DFT results

Formula, Symmetry, Functional, Result
AuTlH4, Cmmm, rev-vdW-DF2, volume of the conventional unit cell 159.0 Å³; number of atoms in the cell 12; volume per atom 13.25 Å³
RuCoNiAl6, P3m1, MACE-MPA-0 (machine-learned potential), volume of the unit cell (Z = 1) 141.4 Å³
KAg2CeCl8, P-1, r²SCAN+rVV10, conventional cell volume 327.7 Å³; number of atoms in the cell 12; volume per atom 27.31 Å³
cubic CoIn, Pm-3m, r²SCAN-L, unit cell volume 30.27 Å³; number of atoms in the cell 2
cubic HfRuCoAl, F-43m, LDA, unit cell volume (Z = 4) 219.8 Å³
triclinic Hf3Zr4GeO16, P1, HSE06, unit cell volume (24 atoms) 275.0 Å³; volume per atom 11.46 Å³
Pd2Ni3Sn2, R-3m, HISS+SOC, "unit cell volume (hexagonal axes, Z = 3) 300.8 Å³"
hexagonal KCo2In9, P6/mmm, PBE, unit cell volume 292.4 Å³; number of atoms in the cell 12; volume per atom 24.37 Å³